- molybdenum chromium carbide Mo2Cr3C2 [C2/m]: r2SCAN + spin-orbit coupling magnetic anisotropy constant 0.097 MJ/m³, magnetic anisotropy energy 0.045 meV per magnetic atom, spin magnetisation 0.13 T